Q: What does r²SCAN give for Ba3B10O17Br2 (C2/c, No. 15)?
A: The E(VB) − E(VB−1) is 0.00 eV.

Task: estimate the r²SCAN result for eta-Mo3Fe3N (Fd-3m, No. 227).
Answer: average volume per atom 12.4 Å³ per atom

Q: What does r²SCAN+rVV10 give for NiSe (nickel monoselenide) (R-3m, No. 166)?
A: The ħω_p is 4.66 eV, the Fermi velocity vF (rms) is 4.46 ×10⁵ m/s, the ρ0 × λ is 10.6 ×10⁻¹⁶ Ω m², the minimum plasma frequency is 2.78 eV, the largest intraband plasma frequency is 5.36 eV and the ρλ product along the best axis is 8.41 ×10⁻¹⁶ Ω m².

Task: estimate the r²SCAN+rVV10 shifted to the HSE06 gap result for Cd(N2H5)2(SO4)2 (hydrazinium cadmium sulfate) (P-1, No. 2).
Answer: direct optical absorption onset E_onset at 1 μm⁻¹ 7.03 eV, calculated absorption onset relative to the band gap 0.63 eV, direct optical absorption onset E_onset at 10 μm⁻¹ 8.53 eV, direct optical absorption coefficient α at λ = 589 nm 0.00 per μm and ideal solar cell efficiency for a 0.5 μm thick absorber with direct absorption only 0.0 %

Q: What does HSE give for C4H14Ga2N2Se5 (C2/c, No. 15)?
A: The calculated bandgap is 2.67 eV.

Q: What does r²SCAN give for Sc3TiC2Se2 (P3m1)?
A: The partial DOS of Sc 3d states at EF per eV and Sc atom is 0.47, the partial DOS of Ti 3d states at EF per eV and Ti atom is 1.06, the partial DOS of C 2p states at EF per eV and C atom is 0.058 and the partial DOS of Se 4p states at EF per eV and Se atom is 0.059.

Q: What does r²SCAN+rVV10 give for the copper diselenide (010)/aluminum antimonide (110) interface, coincidence cell 2?
A: The shortest nearest-neighbour distance across the interface is 2.37 Å and the interface dipole is 0.543 eV.

Q: What does HSE give for the (100) MnNi2Cu surface (I4/mmm, No. 139) (5.4 Å slab)?
A: The density of states within about 0.2 eV of the Fermi energy is 0.270 states/eV per atom, the spin polarization ratio near the Fermi energy is 13.07 % and the maximum site-projected spin moment is 4.278 μ_B.